Simulation summary

With hybrid DFT (HSE06), we obtain for a Zn vacancy next to Sn on the Ga site in ZnGaInO4 [#10] (long-range-ordered alloy) a total magnetic moment in charge state -1 of 0 μ_B.